When Ta3ZnC2 in P63/mmc is calculated with r²SCAN, the principal EFG component Vzz at the Zn site is -7.31 ×10²¹ V/m², the η of the EFG at Zn is 0.00, the absolute value of eQV_zz/h at the zinc nucleus is 21.6 MHz, the maximum zinc nuclear quadrupole resonance (NQR) frequency is 6.47 MHz, the principal EFG component Vzz at the C site is 0.33 ×10²¹ V/m² and the η of the EFG at C is 0.00. We ran r2SCAN+rVV10 on ordered CrSeI₀.₅Br₀.₅ in Pmm2, orthorhombic and found that its principal EFG component Vzz at the I site is -32.8 ×10²¹ V/m², its η of the EFG at I is 0.01, its absolute value of eQV_zz/h at the iodine nucleus is 546 MHz, its maximum iodine nuclear quadrupole resonance (NQR) frequency is 164 MHz, its principal EFG component Vzz at the Br site is -20.9 ×10²¹ V/m² and its η of the EFG at Br is 0.28. We ran r²SCAN on Cu₂Y₅ in C2/c, monoclinic and found that its principal EFG component Vzz at the Cu site is 3.73 ×10²¹ V/m², its η of the EFG at Cu is 0.51, its absolute value of eQV_zz/h at the copper nucleus is 19.9 MHz and its maximum copper nuclear quadrupole resonance (NQR) frequency is 10.4 MHz. We ran r²SCAN on CrPd6Sb in P4/mmm and found that its principal EFG component Vzz at the Cr site is -0.58 ×10²¹ V/m², its η of the EFG at Cr is 0.00, its absolute value of eQV_zz/h at the chromium nucleus is 2.12 MHz, its maximum chromium nuclear quadrupole resonance (NQR) frequency is 1.06 MHz, its principal EFG component Vzz at the Sb site is -0.37 ×10²¹ V/m² and its η of the EFG at Sb is 0.00.